{"compound": "CuNiCa", "space_group": "Cm", "method": "DFT-r2SCAN", "width of the hyperbolic frequency range [eV]": 0.00, "average interband ε₂ between 800 and 2500 nm": 30}